Simulation summary

Crystal & Symmetry & Functional & Result \\
\hline
Nb4FeGa & P4/mcc, No. 124 & r²SCAN & field gradient Vzz (Nb) 4.80 ×10²¹ V/m²; field gradient's asymmetry (Nb) 0.36; quadrupole coupling size (Nb) 37.1 MHz; highest NQR line (Nb) 6.12 MHz; field gradient Vzz (Fe) 0.50 ×10²¹ V/m²; field gradient's asymmetry (Fe) 0.00 \\
NaTaS2 & P63/mmc & r²SCAN & field gradient Vzz (Na) -0.98 ×10²¹ V/m²; field gradient's asymmetry (Na) 0.00; quadrupole coupling size (Na) 2.48 MHz; highest NQR line (Na) 1.24 MHz; field gradient Vzz (Ta) -7.70 ×10²¹ V/m²; field gradient's asymmetry (Ta) 0.00 \\
Mg2Cu3Ge & P63/mmc & r²SCAN & field gradient Vzz (Mg) -0.74 ×10²¹ V/m²; field gradient's asymmetry (Mg) 0.00; quadrupole coupling size (Mg) 3.54 MHz; highest NQR line (Mg) 1.06 MHz; field gradient Vzz (Cu) -3.52 ×10²¹ V/m²; field gradient's asymmetry (Cu) 0.21 \\
Rb2CoI4 & P21/m & r²SCAN+U+rVV10 & field gradient Vzz (Co) 0.78 ×10²¹ V/m²; field gradient's asymmetry (Co) 0.71; quadrupole coupling size (Co) 7.87 MHz; highest NQR line (Co) 1.60 MHz \\
C4H10CdN6OS2 & P2/c, No. 13 & r²SCAN+rVV10 & field gradient Vzz (S) 21.3 ×10²¹ V/m²; field gradient's asymmetry (S) 0.49; quadrupole coupling size (S) 35.8 MHz; highest NQR line (S) 18.6 MHz \\
Zr2Pd5Pt & Pbam, No. 55 & r²SCAN & field gradient Vzz (Zr) 0.92 ×10²¹ V/m²; field gradient's asymmetry (Zr) 0.27; quadrupole coupling size (Zr) 3.92 MHz; highest NQR line (Zr) 1.16 MHz \\
Ca2Al5 & C2/m & r²SCAN & field gradient Vzz (Ca) 0.47 ×10²¹ V/m²; field gradient's asymmetry (Ca) 0.03; quadrupole coupling size (Ca) 0.464 MHz; highest NQR line (Ca) 0.099 MHz \\
Ba2SeF2 & I4/mmm, No. 139 & r²SCAN+rVV10 & field gradient Vzz (F) 0.92 ×10²¹ V/m²; field gradient's asymmetry (F) 0.00 \\
SnSe2 & Fd-3m & r²SCAN+rVV10 & field gradient Vzz (Sn) -0.157 ×10²¹ V/m²; field gradient's asymmetry (Sn) 0.00; field gradient Vzz (Se) -9.51 ×10²¹ V/m²; field gradient's asymmetry (Se) 0.00 \\
Ag4BiP10 & R3m, No. 160 & r²SCAN & field gradient Vzz (Bi) -34.9 ×10²¹ V/m²; field gradient's asymmetry (Bi) 0.00; quadrupole coupling size (Bi) 356 MHz; highest NQR line (Bi) 59.3 MHz \\
Eu2(CN2)Cl2 & C2/m, No. 12 & r²SCAN & field gradient Vzz (Eu) 4.84 ×10²¹ V/m²; field gradient's asymmetry (Eu) 0.41; quadrupole coupling size (Eu) 106 MHz; highest NQR line (Eu) 30.8 MHz; field gradient Vzz (C) -4.12 ×10²¹ V/m²; field gradient's asymmetry (C) 0.04 \\
Ba3PdAu & Amm2, No. 38 & r²SCAN & field gradient Vzz (Pd) -4.78 ×10²¹ V/m²; field gradient's asymmetry (Pd) 0.47; quadrupole coupling size (Pd) 76.2 MHz; highest NQR line (Pd) 22.0 MHz \\